formula	symmetry	system	functional	remark	result
amorphous Ta91Nb9 oxide	-	-	r2SCAN with HSE06's shift	a learned potential made the glass	calculated E$_{Tauc}$ 4.567 eV; refractive index at 633 nm 2.104
CrTiF6	I4/mmm	-	HSE06	-	max abs(m) in Cr atomic spheres 3.14 μ_B
BaSrHgAs2	Cmc21	-	MS-B86bl	-	calculated electronic band gap 0.31 eV
Au$_2$V$_3$Ti$_3$	Pmm2, No. 25	-	r²SCAN	-	total magnetic moment per atom 0.09 μB/atom
In$_3$NaP$_2$Te$_2$	P$\bar{4}$m2, No. 115	-	PBEsol+D3(BJ)	-	formation enthalpy -0.28 eV atom⁻¹
BaZnF4	I41/a	-	r²SCAN	-	electron DOS effective mass 0.56 m_e; N$_c$ at 300 K 1.1e+19 cm⁻³; splitting between the lowest and second-lowest conduction bands 2.31 eV; hole effective mass m$_h$* 6.4 m_e; density of states effective mass of holes 6.8 m_e; valence band effective density of states N$_v$ at 300 K 4.4e+20 cm⁻³
GaInPd$_2$Sr	P4/nmm, No. 129	-	r²SCAN	-	ρ × λ (worst axis) 21.1 ×10⁻¹⁶ Ω m²
(010) SnPdLaGe surface	Cmcm, No. 63	Sn termination above La	r²SCAN	-	Δz of surface Sn (positive away from the slab center) -0.02 Å